First-principles data

Compound & Space group & System & Functional & Remark & Result & measured \\
\hline
Ta4AlSi & P4/mcc & neutral B at an interstitial site, 24-atom cell & LDA & - & electronic DOS in a window of about ±0.4 eV centered on the Fermi energy 0.576 states/eV per atom & - \\
HfI2Br2 & P2/c & - & r2SCAN+rVV10 & - & energy above the ground-state hull 8 meV/atom; cohesive energy per atom 3.80 eV/atom; mass per unit volume 5.39 g/cm^3; formation energy E_f calculated with spin–orbit coupling (SOC) -1.279 eV/atom & - \\
NaCaLuH6 & P-6 & +1.6% biaxial strain in the (11-20) plane, other dimensions held & PET-OMat-S+D3(BJ) (machine-learned potential) & - & energy relative to the unstrained structure 2.148 meV/atom; average in-plane stress (tensile positive) 2.052 GPa & - \\
Ac2HgO2 & I4/mmm & - & r2SCAN+rVV10 & - & resistivity–mean free path product along the worst axis 51.2 ×10⁻¹⁶ Ω m² & - \\
YIrSi2 & Cmcm & 193Ir Mössbauer spectrum & r2SCAN & - & Ir isomer shift relative to Ir metal 1.14 mm/s & - \\
gold(111) on carbon(0001) (graphite type) & - & - & r2SCAN+rVV10 & this method failed its lab check & work of separation 0.52 J m⁻²; min(W_sep, 2γ_metal) 0.52 J m⁻²; Young–Dupré contact angle 125 deg & Au on C (diamond): work of adhesion = 0.12 J/m² (liquid metal, contact angle) \\
K4Na2TeO6 & P21/c & - & r2SCAN & - & 46 component of the elastic stiffness tensor in Voigt notation -5.9 GPa & - \\
TiAu9 & C2/m & - & r2SCAN & - & electronic density of states at the Fermi level N(E_F) 0.42 per eV per atom & - \\
HfTi2N2 & Immm & (011) facet & r2SCAN & - & surface energy per unit area 2.32 J m⁻² & - \\
Mg6ZrO8 & Fm-3m & (100) facet, terminated by O over Mg4O2, from the bulk band edges & HSE06 & - & surface electron affinity 0.23 eV & - \\
Fe5Ni3 & Cmmm & (221) facet & RPBE & - & E_ads(H) from RPBE -0.515 eV & - \\
CoSO4 & Pnma & - & r2SCAN+U & - & shear elastic modulus 44.7 GPa; elastic modulus (E) 114 GPa; Poisson ratio (ν) 0.27; mass per unit volume 3.75 g/cm^3; bulk modulus B 80.7 GPa; universal elastic anisotropy index 0.21 & density = 3.71 g/cm³ (H0_9 type) \\
vanadium(110) on ζ-Fe2N-structured divanadium carbide (111) & - & - & r2SCAN+rVV10 & - & work of separation 5.02 J m⁻²; min(W_sep, 2γ_metal) 5.02 J m⁻²; Young–Dupré contact angle 44 deg; interface spacing 1.27 Å & - \\
P63/mmc Ti2AlC(0001) on Pm-3m ZrRh3(111) & - & - & r2SCAN+rVV10 & - & work of separation 4.97 J m⁻²; shortest film–substrate distance 2.46 Å; Φ(film) − Φ(substrate) -0.07 eV & - \\
BaCuP & P-6m2 & - & r2SCAN & - & 11 component of the elastic stiffness tensor in Voigt notation 129 GPa; 12 component of the elastic stiffness tensor in Voigt notation 36.6 GPa; 13 component of the elastic stiffness tensor in Voigt notation 29.9 GPa; 33 component of the elastic stiffness tensor in Voigt notation 121 GPa; 44 component of the elastic stiffness tensor in Voigt notation 34.5 GPa & - \\
SrPtWO6 & P312 & - & HSE06+BSE & - & E_opt (first bright exciton) 2.621 eV & - \\